When Cu5SnP [P4/mmm] is calculated with r²SCAN, the Cu 3d partial density of states at the Fermi level per eV per Cu atom is 0.11, the Sn 5s partial density of states at the Fermi level per eV per Sn atom is 0.078, the Sn 5p partial density of states at the Fermi level per eV per Sn atom is 0.46 and the P 3p partial density of states at the Fermi level per eV per P atom is 0.38.
We ran r²SCAN on YMg2Cu2 [P21/m] and found that its Y 4d partial density of states at the Fermi level per eV per Y atom is 0.89 and its Cu 3d partial density of states at the Fermi level per eV per Cu atom is 0.060.
When La2Rh3PtAs4 [P-4m2] is calculated with r²SCAN, the La 5d partial density of states at the Fermi level per eV per La atom is 0.42, the La 4f partial density of states at the Fermi level per eV per La atom is 0.10, the Rh 4d partial density of states at the Fermi level per eV per Rh atom is 0.70, the Pt 5d partial density of states at the Fermi level per eV per Pt atom is 0.67, the As 4s partial density of states at the Fermi level per eV per As atom is 0.052 and the As 4p partial density of states at the Fermi level per eV per As atom is 0.34.
When Sr4Mg3Ga [P4/mmm] is calculated with r²SCAN, the Sr 4d partial density of states at the Fermi level per eV per Sr atom is 0.86, the Ga 4s partial density of states at the Fermi level per eV per Ga atom is 0.036 and the Ga 4p partial density of states at the Fermi level per eV per Ga atom is 0.75.